r2SCAN run on CaYGa4 (I-4m2) finished: wavelength (dip in reflectance) = 460 nm, reflectance (dip in reflectance) = 41 %
r2SCAN run on Sc5RhPt2 (Pbam, #55) finished: wavelength (dip in reflectance) = 440 nm, reflectance (dip in reflectance) = 39 %
r2SCAN run on Mn6FeCo (P4/mmm, #123) finished: wavelength (dip in reflectance) = 390 nm, reflectance (dip in reflectance) = 52 %
r2SCAN run on Ca3Cu2Si3 (Cmcm, #63) finished: wavelength (dip in reflectance) = 720 nm, reflectance (dip in reflectance) = 44 %
r2SCAN run on K2LiZnF6 (Fm-3m, #225) finished: wavelength (dip in reflectance) = 650 nm, reflectance (dip in reflectance) = 0.0 %
r2SCAN run on Ca2Ir2In3Ga (Cm, #8) finished: wavelength (dip in reflectance) = 490 nm, reflectance (dip in reflectance) = 47 %
r2SCAN run on Fe5Co (P-3m1, #164) finished: wavelength (dip in reflectance) = 430 nm, reflectance (dip in reflectance) = 49 %
r2SCAN run on La6C2NS3 (C2/m) finished: wavelength (dip in reflectance) = 570 nm, reflectance (dip in reflectance) = 21 %
r²SCAN+rVV10 run on K3Pb2CeSe6 (C2/m, #12) finished: wavelength (dip in reflectance) = 570 nm, reflectance (dip in reflectance) = 15 %
r2SCAN run on Sc4NiC2Bi (P-6m2, #187) finished: wavelength (dip in reflectance) = 460 nm, reflectance (dip in reflectance) = 43 %
r2SCAN run on Sr2Cu4SnAs3 (P-4m2, #115) finished: wavelength (dip in reflectance) = 560 nm, reflectance (dip in reflectance) = 32 %
r2SCAN run on Ca2NiZn (Amm2, #38) finished: wavelength (dip in reflectance) = 470 nm, reflectance (dip in reflectance) = 56 %
r2SCAN run on ScRu2In (P4/mmm) finished: wavelength (dip in reflectance) = 620 nm, reflectance (dip in reflectance) = 37 %
r²SCAN+rVV10 run on Ba6Sn2NF (Fm-3m, #225) finished: wavelength (dip in reflectance) = 390 nm, reflectance (dip in reflectance) = 33 %
r2SCAN run on Sc2PdPt9 (P4/mmm) finished: wavelength (dip in reflectance) = 630 nm, reflectance (dip in reflectance) = 57 %
r2SCAN run on NbPdPt (Imm2, #44) finished: wavelength (dip in reflectance) = 480 nm, reflectance (dip in reflectance) = 52 %